First-principles data

r²SCAN run on hexagonal ReZrSi [No. 189] finished: avg. Bader charge (Zr) = 1.61 e, avg. Bader charge (Re) = -0.93 e, avg. Bader charge (Si) = -0.69 e